Simulation summary

Task: estimate the r2SCAN meta-GGA result for the La-Rh-Pd compound La₆Rh₄Pd [I4̄2m].
Answer: imaginary part of the interband dielectric function at 0.5 eV 57, imaginary part of the interband dielectric function at 0.75 eV 41, imaginary part of the interband dielectric function at 1 eV 26, imaginary part of the interband dielectric function at 1.25 eV 26, imaginary part of the interband dielectric function at 1.5 eV 25 and imaginary part of the interband dielectric function at 2 eV 21

Q: What does r2SCAN meta-GGA give for ZrNi3P2 [C2/m]?
A: The imaginary part of the interband dielectric function at 0.5 eV is 62, the imaginary part of the interband dielectric function at 0.75 eV is 40, the imaginary part of the interband dielectric function at 1 eV is 31, the imaginary part of the interband dielectric function at 1.25 eV is 25, the imaginary part of the interband dielectric function at 1.5 eV is 19 and the imaginary part of the interband dielectric function at 2 eV is 19.

Q: What does r2SCAN meta-GGA give for the Ba-Zn-In compound Ba₂Zn₂In [Immm]?
A: The imaginary part of the interband dielectric function at 0.5 eV is 27, the imaginary part of the interband dielectric function at 0.75 eV is 29, the imaginary part of the interband dielectric function at 1 eV is 28, the imaginary part of the interband dielectric function at 1.25 eV is 26, the imaginary part of the interband dielectric function at 1.5 eV is 25 and the imaginary part of the interband dielectric function at 2 eV is 14.

Q: What does r2SCAN meta-GGA give for Y₂Ni₃AuGe₄ (yttrium nickel gold germanide) [P4̄m2]?
A: The imaginary part of the interband dielectric function at 3 eV is 11 and the imaginary part of the interband dielectric function at 5 eV is 9.7.